Calculated properties

wurtzite AlN (P63mc, hexagonal), Si on the Al site paired with Si on the Al site by r2SCAN → metastable transition level above valence band (+2/+1) 4.41 eV, metastable transition level above valence band (+1/0) 4.06 eV